* Zn3In4 in P6/mmm, No. 191: r²SCAN mean Bader charge (Zn) -0.08 e, mean Bader charge (In) 0.06 e
* Ti2Al5Ag in Amm2, No. 38: PBEsol formation energy -0.31 eV/atom
* Y2NiCoO6 in P21/c, No. 14, evaluated at temperature T = 300 K: r2SCAN+U frequency below which heat is carried in 100 nm grains (50%) 93 cm-1, frequency below which heat is carried in 100 nm grains (90%) 265 cm-1
* ZrSn2F8 in C2/m: r2SCAN and r2SCAN+rVV10 electronic permittivity 2.81, ionic permittivity 11.2, refractive index 1.68, birefringence 0.064, reflectance below the gap 0.064, electronic polarisability 16.5 Å³ per formula unit
* LaZnC in C2/m, No. 12, compare: mixture: RPBE band gap in RPBE 0.00 eV
* Sr2Ni3CuSn4 in P-4m2, No. 115: r²SCAN density 7.04 g/cm³
* ScIr5Ga4 in P4/mmm: r²SCAN nearest neighbours (Ir–Ga) 2.56 Å, nearest neighbours (Sc–Ir) 2.85 Å
* double perovskite Ba2InNbO6, missing Nb atom: r2SCAN with HSE06 band edges (remark: further charges may be stable) zero phonon line (electron capture at charge -1) 2.84 eV, classical barrier to nonradiative capture (electron capture at charge -1) 0.01 eV
* Sc5CCl8 in C2/m, No. 12: r²SCAN mean Bader charge (Sc) 1.72 e, mean Bader charge (C) -2.41 e, mean Bader charge (Cl) -0.77 e
* TaNb in Pm-3m, No. 221: r²SCAN reflectance (450 nm) 49 %, reflectance (550 nm) 43 %, reflectance (633 nm) 50 %, reflectance (650 nm) 53 %
* Li4Rh4Pd8Ge3Si3 in C2/m, No. 12: r2SCAN+rVV10 volume 13.5 Å³/atom
* ScSe5 in Cmcm, No. 63: r2SCAN+rVV10 mean Bader basin volume (Sc) 10.3 Å³, mean Bader basin volume (Se) 28.6 Å³
* CsCdBr3 in P63/mmc, No. 194, Cs on the Cd site: r2SCAN+rVV10 with HSE06 band edges (remark: further charges may be stable) unpaired electrons (charge 0) 1, unpaired electrons (charge -1) 0.00
* Sn2GeSi in C2, +2.4% uniaxial strain along [100], other dimensions held: v2-sregTM density of states within about 0.2 eV of the Fermi level 0.014 states/eV per atom
* Mg8NiGa2 in C2/m, No. 12: r²SCAN (remark: metallic, and in good metals electrons carry most of the heat) bulk over shear modulus 1.89, longitudinal sound speed 5.33 km/s, transverse sound speed 2.97 km/s, mean sound speed 3.31 km/s, Debye temperature 367 K, minimum lattice thermal conductivity 0.87 W/(m K)
* La4BiTe2Se in P2/m, No. 10: r2SCAN+rVV10 elastic constant (C11) 103 GPa, elastic constant (C12) 32.4 GPa, elastic constant (C13) 49.7 GPa, elastic constant (C22) 102 GPa, elastic constant (C23) 49.8 GPa, elastic constant (C33) 83.1 GPa